| Crystal | Space group | Functional | Cell volume V [Å³] | Number of formula units Z |
|---|---|---|---|---|
| LiLuS2 | I41/amd | PET-OMAD-S (machine-learned potential) | 300.2 | 4 |